First-principles data

* C₉H₁₂Cu₂N₈O₃ (P1̄): r2SCAN+rVV10 electron mass (along a) 40 m_e
* TlBaPS₄ (P2₁/m): r2SCAN+rVV10 electron mass (at 9° from [10−1]) 0.51 m_e, electron mass (along b) 0.63 m_e, electron mass (at 21° from the normal to the bc plane) 0.83 m_e
* Gd₂OS₂ (P2₁/c): DFT-r2SCAN electron mass (along c) 2.0 m_e, electron mass (along b) 4.2 m_e
* FeRu₂(CO)₆Cl₆·8H₂O (P1̄): r2SCAN+U+rVV10 electron mass (at 13° from a) 7.8 m_e, electron mass (at 13° from the normal to the ac plane) 22 m_e
* Cs3Bi2PuTe6 (C2/m): r2SCAN+rVV10 electron mass (at 3° from a) 17 m_e, electron mass (along b) 26 m_e, electron mass (at 3° from the normal to the ab plane) 43 m_e
* Hf₃GeO₈ (I4̄2m): DFT-r2SCAN electron mass (in the ab plane) 1.2 m_e, electron mass (along c) 2.6 m_e
* YMg₂MnH₈ (P3̄m1): DFT-r2SCAN electron mass (in the ab plane) 0.53 m_e, electron mass (along c) 1.2 m_e
* Mg₃Ta₆O₁₁ (P3̄m1): DFT-r2SCAN electron mass (in the ab plane) 1.6 m_e, electron mass (along c) 1.2 m_e
* MgFeB14 (Imma): DFT-r2SCAN electron mass (along a) 0.31 m_e, electron mass (along b) 0.72 m_e, electron mass (along c) 1.0 m_e
* C₁₈H₁₄N₂ (Pc): r2SCAN+rVV10 electron mass (along c) 2.1 m_e, electron mass (along b) 2.3 m_e
* SrAg2SnSe3S (P1): r2SCAN+rVV10 electron mass (at 2° from [110]) 0.19 m_e, electron mass (at 2° from [101]) 0.30 m_e, electron mass (at 2° from [011]) 0.44 m_e
* NiMoO₄ (P2₁/c): r2SCAN+U electron mass (at 11° from a) 7.8 m_e, electron mass (at 11° from the normal to the ab plane) 10 m_e, electron mass (along b) 16 m_e
* LiVO₂Cl₂ (P2₁): DFT-r2SCAN electron mass (along b) 1.2 m_e, electron mass (at 3° from a) 3.9 m_e
* Cu₂SnI₄ (C2/m): r2SCAN+rVV10 electron mass (at 4° from the normal to the ab plane) 0.37 m_e, electron mass (along b) 0.41 m_e, electron mass (at 4° from a) 0.97 m_e
* Rb₃Ce₂AcSe₆ (C2/m): r2SCAN+rVV10 electron mass (along a) 19 m_e, electron mass (along b) 19 m_e
* C₂H₁₂B₂N₂ (P2₁/c): r2SCAN+rVV10 electron mass (at 16° from the normal to the ab plane) 1.1 m_e, electron mass (at 16° from a) 1.7 m_e, electron mass (along b) 2.8 m_e
* Na₂PbMgO₄ (P2/m): DFT-r2SCAN electron mass (at 3° from a) 0.29 m_e, electron mass (along b) 0.34 m_e, electron mass (at 3° from the normal to the ab plane) 0.45 m_e
* RbTmS₂ (R3̄m): r2SCAN+rVV10 electron mass (in the ab plane) 0.47 m_e, electron mass (along c) 0.64 m_e
* KCaTbBr₆ (P3̄1c): r2SCAN+rVV10 electron mass (in the ab plane) 3.1 m_e, electron mass (along c) 10 m_e
* BeGaAlSe₄ (I4̄): DFT-r2SCAN electron mass (in the ab plane) 0.20 m_e, electron mass (along c) 0.37 m_e
* SnWO₄ (P2/c): DFT-r2SCAN electron mass (at 14° from [10−1]) 1.4 m_e, electron mass (at 14° from [101]) 3.0 m_e, electron mass (along b) 8.7 m_e
* BaNiIrO₆ (P312): r2SCAN+U electron mass (in the ab plane) 16 m_e, electron mass (along c) 11 m_e
* RbS₂IO₈ (C2/m): DFT-r2SCAN electron mass (along b) 0.73 m_e, electron mass (at 5° from the normal to the ab plane) 13 m_e
* BaGeO₃ (P1̄): DFT-r2SCAN electron mass (at 5° from a) 0.43 m_e, electron mass (at 4° from the normal to the ac plane) 0.44 m_e, electron mass (at 2° from c) 0.47 m_e